Computed values

- P4S5 (P21): r2SCAN+rVV10 unit cell volume 428.4 Å³, number of formula units Z 2
- ZnMn2CrN (P4/mmm): r2SCAN meta-GGA unit cell volume 61.65 Å³, number of formula units Z 1
- SnCa2Te2Se (C2/m): r2SCAN meta-GGA unit cell volume (Z = 4) 740.1 Å³
- BaSrPdAg (F-43m): MS2 cell volume 466.9 Å³, number of atoms in the cell 16
- NaLi7Se4 (P-43m): PET-OMat-S (machine-learned potential) cell volume V 230.6 Å³, number of formula units Z 1
- VKO2 (P4/mmm): DFT (PBE) cell volume (Z = 1) 52.47 Å³
- Sc2PdAg (Fm-3m): r2SCAN+rVV10+SOC unit-cell volume (16 atoms) 297.6 Å³
- NiIn2SnO6 (R3): HSE06 hybrid DFT unit cell volume (hexagonal axes) 355.0 Å³, number of formula units Z 3
- AgP3 (Pm-3m): DFT (PBE) unit-cell volume 65.21 Å³, number of formula units Z 1
- Rh4TiScLi2 (R-3m): PET-OMat-S (machine-learned potential) unit-cell volume (hexagonal axes, 24 atoms) 340.4 Å³
- Cd2SeTe (P3m1): bond-order (force field) conventional cell volume 122.7 Å³, number of formula units Z 1
- Na6S2Se (I4/mmm): DFT (PBEsol) volume of the unit cell 430.1 Å³, number of atoms in the cell 18